First-principles data

Within r²SCAN, vanadium antimonate (VSbO4) (P-421m) is found to have a crystal density of 5.96 g cm⁻³ and an E_coh per atom of 5.17 eV per atom. In experiments on VSbO4 (P42/mnm), the density is 5980 kg/m³. Within r²SCAN, TaSbAs (C2/m) is found to have a crystal density of 10.31 g cm⁻³, an E_coh per atom of 4.78 eV per atom and a density of states at the Fermi level of 0.152 per eV per atom. Within r²SCAN, cobalt hydride (Co3H) (P63/mmc) is found to have a crystal density of 8.73 g cm⁻³, an E_coh per atom of 4.08 eV per atom and a density of states at the Fermi level of 0.56 per eV per atom. Mn2FeCl6 (Pbcn) was studied in r2SCAN+U, where its crystal density equals 3.21 g cm⁻³ and its decomposition energy (negative if stable) equals 23 meV atom⁻¹. magnesium palladium bromide (MgPdBr6) (C2) was studied in r2SCAN+rVV10, where its crystal density equals 4.59 g cm⁻³, its decomposition energy (negative if stable) equals -11 meV atom⁻¹ and its E_coh per atom equals 2.72 eV per atom. lead(II) sulfide (PbS) (I41/amd) was studied in r2SCAN+rVV10, where its crystal density equals 7.68 g cm⁻³, its decomposition energy (negative if stable) equals 21 meV atom⁻¹ and its E_coh per atom equals 3.74 eV per atom. Measurements on PbS (NaCl type, Fm-3m) find a cohesive energy of 135.9 kcal/mol, or 2.947 eV per atom. Measurements on PbS (cubic, Fm-3m) find a density of 7.5 g/cm³. SmBiPo (P4/nmm) was studied in r2SCAN+rVV10, where its crystal density equals 9.92 g cm⁻³, its decomposition energy (negative if stable) equals 333 meV atom⁻¹ and its density of states at the Fermi level equals 0.51 per eV per atom. Within r²SCAN, Ca5Au4 intermetallic (P21/c) is found to have a crystal density of 6.96 g cm⁻³, a decomposition energy (negative if stable) of -3 meV atom⁻¹, an E_coh per atom of 3.47 eV per atom and a density of states at the Fermi level of 0.50 per eV per atom. Within r2SCAN+U, barium lanthanum chromium oxide (Ba5La2Cr2O11) (I4/mmm) is found to have a crystal density of 6.30 g cm⁻³. BaZn2 intermetallic (Imma) was studied in GGA-PBEsol, where its crystal density equals 6.08 g cm⁻³ and its density of states at the Fermi level equals 0.58 per eV per atom. CrVSiN4 (Imma) was studied in r²SCAN, where its crystal density equals 4.81 g cm⁻³, its decomposition energy (negative if stable) equals 144 meV atom⁻¹, its E_coh per atom equals 5.49 eV per atom and its density of states at the Fermi level equals 0.29 per eV per atom. Within r²SCAN, rubidium calcium arsenide (RbCaAs) (P4/nmm) is found to have a crystal density of 3.17 g cm⁻³, a decomposition energy (negative if stable) of -99 meV atom⁻¹ and an E_coh per atom of 2.94 eV per atom.